Computed values

| Compound | Symmetry | System | Theory | Volume [Å3/atom] |
|---|---|---|---|---|
| As2SSe2 | R-3m, rhombohedral | +1.5% (0001) biaxial strain | HSE06+D3(BJ) | 21.0 |
| W-Mo-Rh compound WMoRh4 | C2/m, monoclinic | - | r2SCAN | 14.3 |
| YSH | P63/mmc | -2% biaxial strain in the (11-20) plane | PBEsol | 14.1 |
| Ba2MnZn2As2O2 | I4/mmm | - | r2SCAN | 19.3 |
| strontium chromium nitride Sr6CrN5 | P63/mcm, hexagonal | - | r2SCAN | 20.8 |
| Ca4Mg3H14 | P-62m | - | r2SCAN | 10.9 |
| europium americium tantalum oxide Eu2AmTaO6 | P21/c, monoclinic | - | r2SCAN | 14.5 |
| Na2O7S2 | P-1, triclinic | - | r2SCAN | 12.5 |